| compound | space group | system | method | remark | result |
|---|---|---|---|---|---|
| B2 ScCu | - | - | PBE | doubtful: it includes the strain energy of another functional's geometry | ΔHf -0.3 eV/atom |
| KGd4O2N3 | P6_3/mmc | - | r²SCAN | the magnetic order is undecided | maximum on-site magnetic moment 6.92 μB; magnetization 2.05 T; ferromagnetic stabilization energy relative to the lowest competing magnetic order 0.0 meV per magnetic atom |
| scandium aluminum nitride Sc3AlN | Pm-3m | - | PBEsol with the coupling to phonons | - | linear specific heat coefficient 6.35 mJ/(mol K²) |
| silver mercury oxide Ag2HgO2 | C2/c | - | HSE06 | - | computed energy band gap 1.2 eV |
| WOCl3 | Imm2 | - | r2SCAN+rVV10 | - | crystallographic density Dx 4.54 g/cm3; ΔE vs. competing phases 6 meV/atom; cohesion energy 4.51 eV/atom |
| potassium fluoride KF3 | R-3m | - | HSE06 | - | computed smallest direct gap 4.64 eV; crystallographic density Dx 1.83 g/cm3 |
| tantalum boride TaB2 | P6/mmm | in the unit cell of HfB2 | PBEsol | - | N(E) within ~0.2 eV of EF 0.375 states/eV per atom; mean carrier speed at the Fermi energy 7.989 10⁵ m/s |
| Ba-Cd compound BaCd | Pm-3m | - | RPBE | - | computed energy band gap 0.0 eV |